r²SCAN gives Y2InSn (P21/m) a plasma frequency of 3.26 eV, a rms Fermi velocity of 4.03 ×10⁵ m/s, a resistivity times mean free path of 19.7 ×10⁻¹⁶ Ω m², a lowest plasma frequency of 2.08 eV, a highest plasma frequency of 4.51 eV and a resistivity times mean free path along best axis of 10.3 ×10⁻¹⁶ Ω m².

r²SCAN predicts that the silver telluride Ag7Te (#225) has a plasma frequency of 5.22 eV, a rms Fermi velocity of 10.0 ×10⁵ m/s and a resistivity times mean free path of 19.0 ×10⁻¹⁶ Ω m².

r²SCAN gives Ta2AuAl (Pmmm) a plasma frequency of 4.20 eV, a rms Fermi velocity of 4.92 ×10⁵ m/s, a resistivity times mean free path of 15.0 ×10⁻¹⁶ Ω m², a lowest plasma frequency of 2.94 eV, a highest plasma frequency of 5.21 eV and a resistivity times mean free path along best axis of 10.5 ×10⁻¹⁶ Ω m².

r²SCAN predicts that YMgIr4 intermetallic (#216) has a plasma frequency of 3.49 eV, a rms Fermi velocity of 3.12 ×10⁵ m/s and a resistivity times mean free path of 13.4 ×10⁻¹⁶ Ω m².

r²SCAN gives SrPt2Al3 intermetallic (#12) a plasma frequency of 3.84 eV, a rms Fermi velocity of 5.23 ×10⁵ m/s, a resistivity times mean free path of 18.8 ×10⁻¹⁶ Ω m², a lowest plasma frequency of 2.82 eV, a highest plasma frequency of 4.94 eV and a resistivity times mean free path along best axis of 12.1 ×10⁻¹⁶ Ω m².

r²SCAN predicts that Sc10Ge4N3 (I4/mmm) has a plasma frequency of 2.71 eV, a rms Fermi velocity of 2.82 ×10⁵ m/s, a resistivity times mean free path of 20.0 ×10⁻¹⁶ Ω m², a lowest plasma frequency of 1.90 eV, a highest plasma frequency of 3.03 eV and a resistivity times mean free path along best axis of 16.1 ×10⁻¹⁶ Ω m².

r²SCAN predicts that ZrHf3C2Sb2 (#156) has a plasma frequency of 5.00 eV, a rms Fermi velocity of 6.17 ×10⁵ m/s, a resistivity times mean free path of 12.6 ×10⁻¹⁶ Ω m², a lowest plasma frequency of 3.81 eV, a highest plasma frequency of 5.49 eV and a resistivity times mean free path along best axis of 10.5 ×10⁻¹⁶ Ω m².

r²SCAN predicts that Hf2PdCu3Al2 intermetallic (#115) has a plasma frequency of 4.32 eV, a rms Fermi velocity of 7.03 ×10⁵ m/s, a resistivity times mean free path of 18.9 ×10⁻¹⁶ Ω m², a lowest plasma frequency of 4.29 eV, a highest plasma frequency of 4.34 eV and a resistivity times mean free path along best axis of 18.4 ×10⁻¹⁶ Ω m².

r²SCAN gives BaYSn (P4/nmm) a plasma frequency of 0.73 eV, a rms Fermi velocity of 2.97 ×10⁵ m/s, a resistivity times mean free path of 292 ×10⁻¹⁶ Ω m², a lowest plasma frequency of 0.24 eV, a highest plasma frequency of 0.88 eV and a resistivity times mean free path along best axis of 202 ×10⁻¹⁶ Ω m².

r²SCAN predicts that the titanium chromium cobalt germanide Ti4CrCo10Ge5 (#166) has a plasma frequency of 2.04 eV, a rms Fermi velocity of 2.74 ×10⁵ m/s, a resistivity times mean free path of 35.9 ×10⁻¹⁶ Ω m², a lowest plasma frequency of 1.40 eV, a highest plasma frequency of 2.29 eV and a resistivity times mean free path along best axis of 29.1 ×10⁻¹⁶ Ω m².

r²SCAN predicts that Mn2FeNi intermetallic (#99) has a plasma frequency of 3.06 eV, a rms Fermi velocity of 3.46 ×10⁵ m/s, a resistivity times mean free path of 21.8 ×10⁻¹⁶ Ω m², a lowest plasma frequency of 1.36 eV, a highest plasma frequency of 3.63 eV and a resistivity times mean free path along best axis of 16.7 ×10⁻¹⁶ Ω m².

r²SCAN gives the manganese iron selenide Mn2FeSe4 (#12) a plasma frequency of 2.51 eV, a rms Fermi velocity of 4.07 ×10⁵ m/s, a resistivity times mean free path of 34.0 ×10⁻¹⁶ Ω m², a lowest plasma frequency of 1.78 eV, a highest plasma frequency of 2.85 eV and a resistivity times mean free path along best axis of 26.7 ×10⁻¹⁶ Ω m².